Calculated properties

[r²SCAN] rhombohedral Ca₂Cu₃Mg (R3̄m): plasma frequency = 5.39 eV, rms Fermi velocity = 6.51 ×10⁵ m/s, resistivity times mean free path = 12.1 ×10⁻¹⁶ Ω m², lowest plasma frequency = 5.33 eV, highest plasma frequency = 5.52 eV, resistivity times mean free path along best axis = 11.1 ×10⁻¹⁶ Ω m²
[r²SCAN, on the structure from HSEsol] monoclinic GaGe₂LiTe₆ (Cc): electronic permittivity in r2SCAN = 8.99
[r²SCAN] α-Bi₂Mg₃ (P3̄m1), Mg 2p XPS peak, reference: magnesium, in space group 194: binding energy from the valence band top = 50.57 eV, binding energy shift = 1.07 eV, initial state part of the shift = 0.76 eV, screening part of the shift = 0.30 eV
[r²SCAN] CaMnZnP2 (P21/m): largest atomic moment = 3.84 μB, magnetisation = 0.00 T, lead of parallel spins over the best other order = -307 meV per magnetic atom
[r²SCAN+rVV10] tetragonal O₄SiZr (I4₁/amd), Ta_Zr, 1 out of 8: net spin moment of the cell = 1 μB, largest spin moment on one atom = 0.749 μB
[r²SCAN] SrCuScS3 (C2/m): electrons per atom (filled shells, Cu 3d) = 9.8, band centre from the valence band top (filled shells, Cu 3d) = -1.77 eV, electrons per atom (filled shells, Sc 3d) = 1.6, electrons per atom (filled shells, S 3p) = 5.1, band centre from the valence band top (filled shells, S 3p) = -3.35 eV
[r²SCAN] MnIr3 (P63/mmc): energy of formation = -0.20 eV/atom
[r²SCAN+U] ZnMoF5 (P21/c): mean spins with what they induce (Mo) = 3 μB
[r²SCAN+rVV10] monoclinic Br₃KLiTl (P2₁/m): energy above hull = 46 meV/atom, cohesive energy = 3.07 eV/atom, density = 4.01 g/cm³, formation energy with spin-orbit coupling = -1.481 eV/atom
[PBEsol] monoclinic ordered In₀.₆Ga₀.₄P (C2): volume = 23.1 Å³/atom
[r²SCAN+rVV10] monoclinic C₁₄H₈N₂O₂ (P2₁/c): energy above hull = 266 meV/atom, cohesive energy = 5.53 eV/atom, density = 1.55 g/cm³
[r²SCAN] cubic N₈NiTi₇ (Fm3̄m): bulk modulus = 287 GPa
[r²SCAN with HSE06 band edges] monoclinic Fr₂O₁₂W₃Zr (C2), Zrᵢ, under the most favorable growth conditions for the defect: formation energy with Fermi level in mid gap = 0.88 eV
[r²SCAN+U+rVV10] trigonal Br₆NiSn (P3̄1c): energy of formation = -0.72 eV/atom
[r²SCAN] trigonal AgCdNaSe₂ (P3m1) (remark: doubtful: the gap is so narrow that the bands may be inverted): hole mass (harmonic mean over directions) = 0.265 m_e
[r²SCAN] orthorhombic CuFeGa₄Mg₂ (Amm2): volume = 16.0 Å³/atom